- trigonal AgAuNiSn [No. 156]: PET-OMat-S (machine-learned potential) volume of the conventional unit cell (4 atoms) 72.89 Å³, volume per atom 18.22 Å³
- tetragonal ordered Sr0.5Ca0.5F2 [No. 123]: DFT-PBEsol volume of the conventional unit cell 87.74 Å³, number of atoms in the cell 6